{"compound": "Ba3Ta2O7", "space_group": "No. 139", "system": "(001) surface plane, sites: 1", "method": "RPA, on RPBE's structures", "ΔE_H* (RPA) [eV]": -0.35}